{"formula": "NiSi4P4", "sg": "P1, No. 1", "xc": "r²SCAN", "energy above hull [meV/atom]": 83, "cohesive energy [eV/atom]": 4.28, "states at Fermi level [per eV per atom]": 0.07, "unenhanced Sommerfeld coefficient [mJ/(mol K²)]": 1.53, "density [g/cm³]": 3.22}